r2SCAN+U run on Cs4Mn3Br12 [Im-3m, #229] finished: total spin moment per formula unit = 13.00 μB
r2SCAN run on TiAu2 [I4/mmm, #139] (remark: other calculations of this phase find no net moment) finished: net magnetic moment = 0.53 μB/formula unit
r2SCAN+rVV10 run on Ba4Rh [Cmmm, #65] finished: magnetic moment per formula unit = 0.00 μB
HSE06 run on LaInN2 [Pnma] finished: magnetic moment = 0.00 μB/formula unit
r2SCAN run on Sc2(SeO3)3 [P6_3/m, #176] finished: magnetic moment = 0.00 μB/formula unit
PBEsol run on CrTaSe4 [Cmmm, #65] (remark: another spin order may be lower) finished: net magnetic moment = 2.74 μB/formula unit
rVV10+SOC run on Fe3S4 [R-3m, #166] (remark: doubtful; another spin order may be lower) finished: total spin moment per formula unit = 4.20 μB
r2SCAN run on Zr2Sb2O7 [C2/c, #15] finished: magnetic moment = 0.00 μB per formula unit
r2SCAN+rVV10 run on SmCoC2 [Cc, #9] (remark: 4f moments left out; the magnetic order is undecided) finished: net moment per formula unit = 0.00 μB
r2SCAN run on Zr6Nb2C7 [P4_332, #212] finished: net magnetic moment = 0.00 μB per formula unit
vdW-DF-cx run on CaCu5-type LaNi5 [P6/mmm] finished: total magnetic moment = 1.33 μB/formula unit
r2SCAN run on HfFeB4 [Pbam] finished: net magnetic moment per formula unit = 0.00 μB
r2SCAN run on Sc3Pt8Ga19 [P6_3/mmc, #194] finished: total spin moment = 0.00 μB/formula unit
PBE run on CoGe2 [P-3m1, #164] (remark: doubtful) finished: net moment per formula unit = 0.29 μB
r2SCAN run on Ti3VC4 [Cmmm, #65] finished: net moment = 0.00 μB per formula unit
r2SCAN run on Fe5Co3Ni2 [R-3m] finished: magnetic moment per formula unit = 22.15 μB